Simulation summary

Task: estimate the PET-OMat-S (machine-learned potential) result for BeZn3S4 (P-43m).
Answer: unit cell volume 149.1 Å³, number of formula units Z 1 and volume per atom 18.64 Å³

Q: What does r²SCAN give for ScMnGa (#189)?
A: The unit cell volume is 160.7 Å³ and the number of formula units Z is 3.